| Formula | Theory | Result |
|---|---|---|
| Fddd TiSi2(001)/I4mm Pb2ZrTiO6(110) [perovskite (100)] | r²SCAN+rVV10 | shortest nearest-neighbour distance across the interface 1.74 Å; interface dipole barrier 0.27 eV |
| P4/mbm Nb3B2(100)/P3_221 SiO2(10-10) | r²SCAN+rVV10 | shortest nearest-neighbour distance across the interface 1.92 Å |